With r2SCAN, we obtain for Ni2Si (Pmmn) a reflectance at 450 nm of 46 %, a reflectance at 550 nm of 55 %, a reflectance at 633 nm of 56 % and a reflectance at 650 nm of 57 %.

Calculations on MnNiPtZn (I-4m2) with r2SCAN yield a reflectance at 450 nm of 63 %, a reflectance at 550 nm of 65 %, a reflectance at 633 nm of 65 % and a reflectance at 650 nm of 65 %.

With r2SCAN, we obtain for Mg2ZrZn9 (R-3m) a reflectance at 450 nm of 62 %, a reflectance at 550 nm of 61 %, a reflectance at 633 nm of 57 % and a reflectance at 650 nm of 58 %.

Calculations on IrPdZnGa (F-43m) with r2SCAN yield a reflectance at 450 nm of 46 %, a reflectance at 550 nm of 52 %, a reflectance at 633 nm of 52 % and a reflectance at 650 nm of 54 %.